Crystal	Space group	Method	Result	lab value
SrCuMn2O6	C2/m	r²SCAN	density 4.61 g/cm3; E_coh 4.97 eV atom⁻¹	-
LiGdTi2O6	P21/m	r2SCAN+U	density 5.46 g/cm3; E_compound − E_competing phases 40 meV atom⁻¹	-
Li3VS4	I-42m	r²SCAN	density 2.02 g/cm3; E_compound − E_competing phases 17 meV atom⁻¹; E_coh 3.90 eV atom⁻¹	-
KFeO2	Pna21	r²SCAN	density 3.31 g/cm3; E_coh 4.60 eV atom⁻¹	-
laitakarite (Bi4Se3)	-	vdW-DF-cx	density 8.53 g/cm3; E_compound − E_competing phases 0 meV atom⁻¹; density of states at the Fermi level 0.06 per eV per atom	-
CsNaAg2F5	P4/mmm	r²SCAN	density 5.29 g/cm3; E_compound − E_competing phases 44 meV atom⁻¹; E_coh 3.35 eV atom⁻¹; density of states at the Fermi level 0.25 per eV per atom	-
Ca2Mn2SbAs3	Imm2	r2SCAN+rVV10	density 5.07 g/cm3; E_compound − E_competing phases 21 meV atom⁻¹; E_coh 3.79 eV atom⁻¹	-
Zr(CN2)2	C2/c	r2SCAN+rVV10	density 2.69 g/cm3; E_coh 6.38 eV atom⁻¹	-
RbH2SI	Pmma	rev-vdW-DF2	density 2.60 g/cm3; E_compound − E_competing phases 32 meV atom⁻¹	-
NiV2S4	C2/m	GGA-PBE	density 4.63 g/cm3; E_compound − E_competing phases 29 meV atom⁻¹; E_coh 4.78 eV atom⁻¹; density of states at the Fermi level 0.77 per eV per atom	-
LiAgI2	R-3m	r2SCAN+rVV10	density 5.58 g/cm3; E_compound − E_competing phases 22 meV atom⁻¹; E_coh 2.72 eV atom⁻¹	-
As4S7	P1	r2SCAN+D4	density 2.64 g/cm3	-
DyPtCuGe2	P4/nmm	GGA-PBE	density 10.40 g/cm3; E_compound − E_competing phases -3 meV atom⁻¹; density of states at the Fermi level 0.29 per eV per atom	-
TiAl8	I4/mmm	GGA-PBE	density 2.97 g/cm3; E_compound − E_competing phases 82 meV atom⁻¹; E_coh 3.73 eV atom⁻¹; density of states at the Fermi level 0.61 per eV per atom	-
HgF2	I41/amd	r²SCAN	density 6.91 g/cm3; E_compound − E_competing phases 91 meV atom⁻¹; E_coh 2.26 eV atom⁻¹	HgF2 (Fm-3m): cohesive energy = 2.25 eV per atom (heats of formation)
ScNiP	P-6m2	r²SCAN	density 5.03 g/cm3; E_compound − E_competing phases 25 meV atom⁻¹; E_coh 5.28 eV atom⁻¹; density of states at the Fermi level 0.46 per eV per atom	-
LiBO2	Pnma	r2SCAN+rVV10	density 2.22 g/cm3; E_compound − E_competing phases 102 meV atom⁻¹; E_coh 5.91 eV atom⁻¹	LiBO2 (P21/c): density = 2.18 g/cm³
KSn2Cl5	I4/mcm	r²SCAN	density 3.33 g/cm3; E_compound − E_competing phases -9 meV atom⁻¹; E_coh 3.18 eV atom⁻¹	-
rock-salt NaCl	Fm-3m	GGA-PBE	density 2.10 g/cm3; E_compound − E_competing phases -657 meV atom⁻¹; E_coh 3.10 eV atom⁻¹	density = 2.164 g/cm³ (from X-ray lattice constant), cohesive energy = 640 kJ/mol (enthalpy of atomization)
ThRe2SiC	Cmcm	r²SCAN	density 13.20 g/cm3; E_compound − E_competing phases -29 meV atom⁻¹; E_coh 7.19 eV atom⁻¹; density of states at the Fermi level 0.52 per eV per atom	-
RbMgCl3	P63/mmc	r2SCAN+rVV10	density 2.85 g/cm3; E_compound − E_competing phases -10 meV atom⁻¹; E_coh 3.62 eV atom⁻¹	RbMgCl3 (6H, P63/mmc): density = 2.77 g/cm³ (single crystal)
FeTiI4	P-1	r2SCAN+U+rVV10	density 5.08 g/cm3	-
VCr2ReB4	Imm2	GGA-PBE	density 8.90 g/cm3; E_compound − E_competing phases 22 meV atom⁻¹; E_coh 6.35 eV atom⁻¹; density of states at the Fermi level 0.53 per eV per atom	-
CsBa(CO3)F	P-6m2	r2SCAN+rVV10	density 4.27 g/cm3; E_coh 5.50 eV atom⁻¹	-